DFT results

Q: What does PBEsol give for Ru₂Mg₂O₇ in Fd3̄m?
A: The volume is 10.9 Å³/atom.